Simulation summary

At the AFQMC on the volume (with the RPA's size correction) level, NaAsF6 (Fm-3m) shows a V$_{0}$ (AFQMC) of 15.77 Å3/atom and a volume correction ΔV/V from AFQMC of -1.8 %.